r²SCAN predicts that BeBaP2O7 (P-1) has an E_form of -2.8 eV atom⁻¹. r²SCAN gives GaPd2Pr (Pnma) an E_form of -0.9 eV atom⁻¹. r²SCAN gives Rb2XeF8 (Imm2) an E_form of -1.6 eV atom⁻¹. N12 predicts that HfScP2 (R-3m) has an E_form of -1.5 eV atom⁻¹. mBEEF predicts that Mn3V6Ti2Zr (Immm) has an E_form of 0.0 eV atom⁻¹. HSE gives Al2PAs (P4/mmm) (remark: doubtful: it includes the strain energy of another functional's geometry) an E_form of -0.3 eV atom⁻¹. HSE gives Ca4AsSe2Cl (I4/mmm) an E_form of -2.0 eV atom⁻¹. optPBE-vdW predicts that MoZrHfTe6 (P3m1) has an E_form of -0.6 eV atom⁻¹.